Calculated properties

With r2SCAN, harmonic, at constant volume, we obtain for LaAuGe (P63mc) (element: Au) a CV(298 K) from r2SCAN harmonic phonons of 72.9 J/(mol K). With r²SCAN, we obtain for Pt3B (P6322, #182) an energy above hull (E_hull) of 51 meV per atom, a cohesive energy of 5.99 eV atom⁻¹, a DOS at the Fermi level of 0.32 per eV per atom, a Sommerfeld constant without mass enhancement of 3.00 mJ/(mol K²), a ρ_calc of 18.13 g/cc and a SOC-corrected formation energy of -0.149 eV atom⁻¹. With r²SCAN, we obtain for Nd2Co3Ga9 (Cmcm, #63) an energy above hull (E_hull) of 30 meV per atom, a DOS at the Fermi level of 0.40 per eV per atom, a Sommerfeld constant without mass enhancement of 13.2 mJ/(mol K²) and a ρ_calc of 8.09 g/cc. Calculations on LaZrS3 (Cmcm, #63) with r²SCAN yield an energy above hull (E_hull) of 28 meV per atom, a cohesive energy of 5.88 eV atom⁻¹, a DOS at the Fermi level of 0.29 per eV per atom, a Sommerfeld constant without mass enhancement of 3.45 mJ/(mol K²) and a ρ_calc of 4.87 g/cc. Calculations on DyFe6Ga6 (Immm, #71) with r²SCAN yield an energy above hull (E_hull) of 0.0 meV per atom, a DOS at the Fermi level of 0.40 per eV per atom, a Sommerfeld constant without mass enhancement of 12.2 mJ/(mol K²), a ρ_calc of 8.25 g/cc and a total magnetic moment without the 4f contribution of 13.09 μB per formula unit. With r²SCAN, we obtain for Zr2NiPt9 (P4/mmm) an energy above hull (E_hull) of 11 meV per atom, a cohesive energy of 6.37 eV atom⁻¹, a DOS at the Fermi level of 0.64 per eV per atom, a Sommerfeld constant without mass enhancement of 18.2 mJ/(mol K²), a ρ_calc of 17.62 g/cc and a SOC-corrected formation energy of -0.745 eV atom⁻¹. With r²SCAN, we obtain for La5Ta2O12 (C2/m, #12) an isochoric heat capacity CV at T = 50 K of 72 J/(mol K), an isochoric heat capacity CV at T = 100 K of 182 J/(mol K), an isochoric heat capacity CV at T = 200 K of 325 J/(mol K), an isochoric heat capacity CV at T = 298 K of 390 J/(mol K), an isochoric heat capacity CV at T = 600 K of 450 J/(mol K) and an isochoric heat capacity CV at T = 1000 K of 466 J/(mol K). With r²SCAN, we obtain for BaZn2Si2O7 (Cmcm, #63) an isochoric heat capacity CV at T = 50 K of 46 J/(mol K), an isochoric heat capacity CV at T = 100 K of 100 J/(mol K), an isochoric heat capacity CV at T = 200 K of 169 J/(mol K), an isochoric heat capacity CV at T = 298 K of 211 J/(mol K), an isochoric heat capacity CV at T = 600 K of 266 J/(mol K) and an isochoric heat capacity CV at T = 1000 K of 287 J/(mol K). Calculations on CaTi4Ir5 (P4/mmm, #123) with r²SCAN yield an energy above hull (E_hull) of 22 meV per atom, a cohesive energy of 6.49 eV atom⁻¹, a DOS at the Fermi level of 0.67 per eV per atom, a Sommerfeld constant without mass enhancement of 15.8 mJ/(mol K²), a ρ_calc of 12.54 g/cc and a SOC-corrected formation energy of -0.837 eV atom⁻¹. Calculations on HfZr2PtAu2Al3 (Amm2, #38) with r²SCAN yield an energy above hull (E_hull) of 0.0 meV per atom, a cohesive energy of 5.43 eV atom⁻¹, a DOS at the Fermi level of 0.31 per eV per atom, a Sommerfeld constant without mass enhancement of 6.57 mJ/(mol K²), a ρ_calc of 10.51 g/cc and a SOC-corrected formation energy of -0.907 eV atom⁻¹. Calculations on NiAuSn2 (P-3m1, #164) with r²SCAN yield an energy above hull (E_hull) of 0.0 meV per atom, a cohesive energy of 3.85 eV atom⁻¹, a DOS at the Fermi level of 0.47 per eV per atom, a Sommerfeld constant without mass enhancement of 4.44 mJ/(mol K²), a ρ_calc of 10.48 g/cc and a SOC-corrected formation energy of -0.204 eV atom⁻¹. Calculations on TiFeCoSi (F-43m) (+1.5% biaxial strain in the (001) plane) with PBEsol+DMFT yield an electronic heat capacity coefficient of 22.340 mJ/(mol K²). Calculations on Sc5MnCo6 (Immm, #71) with r²SCAN yield an energy above hull (E_hull) of 48 meV per atom, a cohesive energy of 4.55 eV atom⁻¹, a DOS at the Fermi level of 0.41 per eV per atom, a Sommerfeld constant without mass enhancement of 11.6 mJ/(mol K²) and a ρ_calc of 5.97 g/cc. Calculations on BaCa2Mg2Ga2 (R-3m, #166) with r²SCAN yield an energy above hull (E_hull) of 35 meV per atom, a cohesive energy of 2.51 eV atom⁻¹, a DOS at the Fermi level of 0.36 per eV per atom, a Sommerfeld constant without mass enhancement of 5.95 mJ/(mol K²) and a ρ_calc of 3.20 g/cc. With r²SCAN, we obtain for Co2Al (Cmmm, #65) an energy above hull (E_hull) of 30 meV per atom, a cohesive energy of 4.68 eV atom⁻¹, a DOS at the Fermi level of 0.32 per eV per atom, a Sommerfeld constant without mass enhancement of 2.25 mJ/(mol K²) and a ρ_calc of 7.02 g/cc. With r²SCAN, we obtain for LiYCu2P2 (P-3m1, #164) an energy above hull (E_hull) of 0.0 meV per atom, a cohesive energy of 4.28 eV atom⁻¹, a DOS at the Fermi level of 0.05 per eV per atom, a Sommerfeld constant without mass enhancement of 0.72 mJ/(mol K²) and a ρ_calc of 5.27 g/cc.